[r²SCAN] NaPtB (space group #55): unit cell volume (Z = 4) = 182.6 Å³
[r2SCAN+rVV10] Tl2CaXeSe2 (space group #166): volume of the unit cell (hexagonal axes, 18 atoms) = 635.9 Å³
[PBEsol] BaAl2Te4 (space group #97): cell volume V (14 atoms) = 475.1 Å³
[PET-OMAD-S (machine-learned potential)] LuBr2 (space group Fm-3m): conventional cell volume (12 atoms) = 313.7 Å³, volume per atom = 26.14 Å³
[PET-OMAD-S+D3(BJ) (machine-learned potential)] GeSi2O6 (space group C222): conventional cell volume (18 atoms) = 261.3 Å³, volume per atom = 14.52 Å³
[r²SCAN] K3CaHP2O8 (space group C2/m): cell volume (Z = 2) = 417.3 Å³
[SevenNet-0 (machine-learned potential)] ordered Zr0.25Hf0.75O2 (space group #25): volume of the conventional unit cell = 255.1 Å³, number of atoms in the cell = 12, volume per atom = 21.26 Å³
[PET-OMat-S (machine-learned potential)] BaSrPt2Ga3 (space group Cm): volume of the unit cell = 329.6 Å³, number of formula units Z = 2
[BLYP] alpha-NaVO3 (space group C2/c): unit cell volume = 613.6 Å³, number of atoms in the cell = 40
[r²SCAN] Tb3Co2Ge4 (space group #12): unit-cell volume (Z = 2) = 339.7 Å³, volume per atom = 18.87 Å³
[rev-vdW-DF2] GaAlS2 (space group #187): cell volume V = 173.9 Å³, number of formula units Z = 2
[PBE] spinel CuTi2S4: unit cell volume = 1005 Å³, number of formula units Z = 8
[LDA] HgCd (space group #166): unit cell volume (hexagonal axes) = 127.5 Å³, number of formula units Z = 3
[HSE06] LiHg2GaSe4 (space group I-4): unit-cell volume = 418.6 Å³, number of formula units Z = 2, volume per atom = 26.16 Å³
[r2SCAN+U] NaYbCu2F8 (space group I422): cell volume = 287.8 Å³, number of formula units Z = 2, volume per atom = 11.99 Å³
[PBEsol] In4Al2N4AsP (space group Cm): unit cell volume (Z = 2) = 410.3 Å³
[SCAN] K2AlH5 (space group #123): unit cell volume (Z = 1) = 121.3 Å³, volume per atom = 15.16 Å³
[vdW-DF3-opt2] HoPd3Au3Hg (space group #166): volume of the conventional unit cell (hexagonal axes) = 420.0 Å³, number of formula units Z = 3
[rev-vdW-DF2] Ge2SSe (space group #38): volume of the conventional unit cell = 172.8 Å³, number of formula units Z = 2, volume per atom = 21.60 Å³
[r2SCAN+rVV10] Cs3SbSe3 (space group P213): unit cell volume = 1172 Å³, number of formula units Z = 4, volume per atom = 41.84 Å³
[r²SCAN] LiLa2Zn2 (space group P4/mbm): volume of the conventional unit cell (Z = 2) = 259.1 Å³
[r2SCAN+D3(BJ)] scandium aluminate (ScAlO3) (space group #11): unit-cell volume (Z = 2) = 117.4 Å³, volume per atom = 11.74 Å³
[PBE] ordered In0.5Al0.5As0.5Sb0.5 (space group #25): unit cell volume (4 atoms) = 118.6 Å³
[rigid-ion Morse (force field)] TiSi3O8 (space group P2/m): conventional cell volume (Z = 1) = 106.1 Å³